Computed values

Task: estimate the r2SCAN result for Ni5B3 in P4/mmm.
Answer: unit cell volume 72.32 Å³ and number of formula units Z 1